- BaRh₃Sn₂ (P6/mmm): r2SCAN unit cell volume 126.4 Å³, number of formula units Z 1